## PbBAsO5 (P31), electrons
HSE06 + SOC results
highest power factor over relaxation time (300 K): 11 ×10¹⁰ W/(m K² s)
highest power factor over relaxation time (600 K): 20 ×10¹⁰ W/(m K² s)
highest power factor over relaxation time (900 K): 25 ×10¹⁰ W/(m K² s)

## rhombohedral lithium barium magnesium silicide (Li$_{2}$BaMg$_{2}$Si$_{2}$) (R-3m), negative charge carriers (e⁻)
r²SCAN + SOC results
remark: The undoped crystal's own electrons and holes change the coefficient by 10 μV/K or more up to 10²⁰ per cm³ at 300 K, up to 10²⁰ at 600 K and up to 10²⁰ at 900 K, and the second set's often at heavier doping and lower temperature too. Those values hang on the overlap, and on giving electrons and holes the same relaxation time. r2SCAN can close a real gap. HSE06 gives these bands no gap
highest power factor over relaxation time (300 K): 7.2 ×10¹⁰ W/(m K² s)
highest power factor over relaxation time (600 K): 20 ×10¹⁰ W/(m K² s)
highest power factor over relaxation time (900 K): 36 ×10¹⁰ W/(m K² s)

## La2V2Ge3 (Ima2)
r2SCAN results
energy of formation: -0.47 eV/atom

## monoclinic Nb$_{5}$SbSe$_{3}$ (Cm), (10-1) surface plane
r2SCAN results
adsorption energy of whole H2 in r2SCAN: -0.36 eV

## orthorhombic SrSi$_{2}$O$_{5}$ (Cmce)
r2SCAN results
mean Bader charge (Sr): 1.66 e
mean Bader charge (Si): 3.32 e
mean Bader charge (O): -1.66 e

## tetragonal Ti-Cr-Ga compound TiCr$_{5}$Ga$_{2}$ (P-4m2), -1.5% uniaxial strain along [100]
PBEsol results
density of states within about 0.2 eV of the Fermi level: 0.749 states/eV per atom
energy relative to the unstrained cell: 2.546 meV/atom
uniaxial stress, positive in tension: -4.757 GPa

## tetragonal In$_{4}$AsP$_{3}$ (I-42m)
HSE06 results
theoretical band gap: 1.16 eV

## YHf2Sn (Cmcm), (010) surface, ending in Y over Sn
r2SCAN results
tensile surface stress averaged over directions: 0.9 N/m